Simulation summary

ZrNI on MoSe2 / r²SCAN+rVV10 / interlayer binding energy per unit area 15.91 meV/Å^2 / interlayer separation 3.673 Å / interface dipole barrier -0.076 eV
MoSTe on PtTeS / r²SCAN+rVV10 (remark: unreliable, as it has next to no gap) / interlayer binding energy per unit area 18.9 meV/Å^2 / interlayer separation 3.51 Å
MgI2 on Mo0.5W0.5S2 / r²SCAN+rVV10 / interlayer binding energy per unit area 12.4 meV/Å^2 / interlayer separation 3.70 Å / interface dipole barrier -0.0895 eV
bilayer with HfSe3 on top of PbBi2Te4 / r²SCAN+rVV10 / interlayer binding energy per unit area 15.1 meV/Å^2 / interlayer separation 3.60 Å / interface dipole barrier -0.0373 eV
bilayer with In2Se3-down on top of phosphorene / r²SCAN+rVV10 / interlayer binding energy per unit area 15.1 meV/Å^2 / interlayer separation 3.49 Å / interface dipole barrier -0.0525 eV
bilayer with SnS2 on top of W0.25Mo0.75S2 / r²SCAN+rVV10 / interlayer binding energy per unit area 15.03 meV/Å^2 / interlayer separation 3.392 Å / interface dipole barrier -0.037 eV
bilayer with PbFI on top of BiClTe / r²SCAN+rVV10 / interlayer binding energy per unit area 10.06 meV/Å^2 / interlayer separation 3.818 Å
bilayer with ZrSeS on top of MoTe2 / r²SCAN+rVV10 / interlayer binding energy per unit area 15.7 meV/Å^2 / interlayer separation 3.54 Å / interface dipole barrier 0.198 eV
bilayer with PtO2 on top of CdI2 / r²SCAN+rVV10 / interlayer binding energy per unit area 13.0 meV/Å^2 / interlayer separation 3.17 Å / interface dipole barrier 0.179 eV
bilayer with CF on top of In2Se3-tet / r²SCAN+rVV10 / interlayer binding energy per unit area 11.8 meV/Å^2 / interlayer separation 3.08 Å
bilayer with SnSe2 on top of W0.5Mo0.5Te2 / r²SCAN+rVV10 (remark: unreliable, as it has next to no gap) / interlayer binding energy per unit area 15.36 meV/Å^2 / interlayer separation 3.656 Å / interface dipole barrier 0.354 eV
bilayer with W0.75Mo0.25S2 on top of WTeS / r²SCAN+rVV10 / interlayer binding energy per unit area 17.99 meV/Å^2 / interlayer separation 3.386 Å / interface dipole barrier -0.033 eV
GaTe on BiOBr / r²SCAN+rVV10 / interlayer binding energy per unit area 11.36 meV/Å^2 / interlayer separation 3.645 Å / interface dipole barrier 0.008 eV
bilayer with PtSe2 on top of ZrSe3 / r²SCAN+rVV10 / interlayer binding energy per unit area 16.14 meV/Å^2 / interlayer separation 3.46 Å / interface dipole barrier 0.085 eV
bilayer with Bi2Se3 on top of InSe / r²SCAN+rVV10 / interlayer binding energy per unit area 12.60 meV/Å^2 / interlayer separation 3.396 Å
bilayer with PtSeS on top of W0.5Mo0.5Se2 / r²SCAN+rVV10 / interlayer binding energy per unit area 16.3 meV/Å^2 / interlayer separation 3.41 Å / interface dipole barrier 0.145 eV
bilayer with HfS2 on top of In2Se3-up / r²SCAN+rVV10 / interlayer binding energy per unit area 13.42 meV/Å^2 / interlayer separation 3.358 Å / interface dipole barrier 0.028 eV
bilayer with W0.25Mo0.75Te2 on top of MgAl2Se4 / r²SCAN+rVV10 / interlayer binding energy per unit area 14.0 meV/Å^2 / interlayer separation 3.78 Å / interface dipole barrier 0.0938 eV
bilayer with HgI2 on top of In2Se3-oct / r²SCAN+rVV10 / interlayer binding energy per unit area 9.44 meV/Å^2 / interlayer separation 3.599 Å / interface dipole barrier -0.057 eV
bilayer with HfSe2 on top of W0.25Mo0.75Se2 / r²SCAN+rVV10 / interlayer binding energy per unit area 15.7 meV/Å^2 / interlayer separation 3.49 Å / interface dipole barrier 0.0497 eV
bilayer with MoTeS on top of MoSSe / r²SCAN+rVV10 / interlayer binding energy per unit area 17.8 meV/Å^2 / interlayer separation 3.44 Å / interface dipole barrier 0.106 eV